DFT results

With r2SCAN, we obtain for LuSi₂ (No. 63) a volumetric mass density of 6.87 g/cm^3, an E_hull (compound itself excluded from the hull) of 78 meV per atom, an E_coh per atom of 5.03 eV per atom and a Fermi-level density of states of 0.37 per eV per atom. Measurements on LuSi2 (phase not stated) find a density of 7.81 g/cm³ (X-ray density). With r2SCAN, we obtain for the lutetium-lithium pair (Lu(Hf)–Liᵢ) in monoclinic HfO₂ (No. 14) (remark: some electrons of Lu_Hf–Li_i(-1) may be the host's own) a (0/-1) defect level above the top of the valence band of 4.72 eV. With r2SCAN, we obtain for WNi₅Ir₆ (No. 71) a volume magnetization μ_0M of 0.11 T and a spin polarization P at the Fermi energy of -14 %. With r2SCAN+rVV10, we obtain for Ag2HgF6 (P-1) a splitting between the top valence band and the next same-spin band of 0.00 eV. Calculations on Na₂PtC₂ (No. 164) with r2SCAN yield a shear modulus μ of 25.7 GPa, a Young's modulus of 66.8 GPa, a Poisson's ratio (μ) of 0.30, a volumetric mass density of 4.87 g/cm^3, a bulk modulus of 35.7 GPa and an A^U of 18. Calculations on D03 TbMg₃ with r2SCAN yield a σ_abs/V for a small spherical nanoparticle in water at λ = 400–700 nm of 18 μm²/μm³ and a σ_abs/V for a small spherical nanoparticle in water at λ = 700–1350 nm of 4.8 μm²/μm³. Calculations on a ZrO₂(100) (P4₂/nmc)/CoF₂(100) (P4₂/mnm) stack with r2SCAN+rVV10 yield an interfacial work of separation of 1.37 J/m^2, a minimum distance across the interface d_min of 1.83 Å and an interfacial dipole of -1.41 eV. Calculations on Sb vacancy in SbSe2 (C2/m) (site 4i at 0.12 0 0.42, in the growth that favours it most) with r2SCAN+rVV10 with HSE06 band edges yield a formation energy in the -3 charge state with the Fermi level at the valence band maximum of 1.78 eV. With r2SCAN+SOC, we obtain for CsHTe (No. 38) a magnitude of the valence-band spin splitting of 0.00 meV and a spin-splitting energy ΔE (CB) of 2 meV. Calculations on MgAl₂TeSe₃ (No. 62) with HSE06 yield a calculated bandgap of 2.28 eV. Calculations on Ir₆SiGe (No. 121) (uniaxial [001] strain of +2.25%) with PBEsol yield a frequency of the lowest Γ-point optical mode (negative values denote imaginary frequencies) of 65.23 1/cm. Calculations on Ca₃BiO₃Cl₃ (No. 62) with r2SCAN yield a bulk-to-shear modulus ratio of 2.46, a longitudinal wave velocity of 4.06 km/s, a v_t of 2.09 km/s, a Debye-averaged speed of sound of 2.34 km/s, a θ_D of 256 K and an amorphous limit of the lattice thermal conductivity of 0.62 W/m-K. Calculations on AgCu₂I₄ (No. 111) ((001) plane strained biaxially by -1.2%) with r2SCAN yield a frequency of the lowest Γ-point optical mode (negative values denote imaginary frequencies) of 41.31 1/cm. With revTPSS, we obtain for Cr₃C₂ (No. 62) a local spin moment on Cr of 0.00 Bohr magnetons and a local spin moment on C of 0.00 Bohr magnetons. Calculations on Sc₈MgZr₂ (No. 12) with r2SCAN yield a d ln M/d ln V of 1.70 and a bulk modulus of 56.9 GPa. Calculations on Zr₂RuPtSb₂ (No. 122) with HSE06+SOC yield an intrinsic electrical conductivity in the a direction divided by the relaxation time at 900 K of 0.00061 ×10¹⁸ per Ω m s and a σ_c/τ (undoped, 900 K) of 0.00039 ×10¹⁸ per Ω m s.